DFT results

| formula | symmetry | theory | remark | result |
|---|---|---|---|---|
| NHS2O4F2 | P21 | r2SCAN+D4 | - | net magnetisation per formula unit 0.00 Bohr magnetons |
| β-Mg<sub>2</sub>Si | - | DFT (r2SCAN) | - | magnetic moment 0.00 μB/formula unit |
| BaIn<sub>2</sub>As<sub>2</sub> | P6<sub>3</sub>/mmc | r2SCAN+rVV10 | - | total spin moment 0.00 μB per formula unit |
| Ni<sub>2</sub>Fe<sub>2</sub>N | P4/mmm | hybrid DFT (HSE06) | - | total spin moment 7.09 μB per formula unit |
| La3Co4Ge2Si2 | Immm | DFT (r2SCAN) | - | magnetic moment 0.45 μB per formula unit |
| CdCoSnO4 | #74 | r2SCAN+U | - | net magnetisation per formula unit 0.00 Bohr magnetons |
| Hf<sub>2</sub>MoO<sub>6</sub> | Pbcn | hybrid DFT (HSE06) | - | magnetic moment 2.00 μB per formula unit |
| La<sub>2</sub>InFeO<sub>6</sub> | R-3 | LDA (VWN) | not the ground state | total magnetic moment 5.0 μB per formula unit |
| Sc4ZrTaCo6 | I4/mmm | DFT (r2SCAN) | another spin order may be lower | total spin moment per formula unit 3.46 μB |
| FeIrMn<sub>2</sub> | Fm-3m | DFT (LDA) | another spin order may be lower | net moment per formula unit 6.86 μB |
| AgGa(SO4)2 | C2/m | r2SCAN+rVV10 | - | total spin moment 0.00 μB/formula unit |
| Y<sub>2</sub>MgRu<sub>2</sub> | I4/mmm | DFT (r2SCAN) | - | net magnetic moment 0.00 μB/formula unit |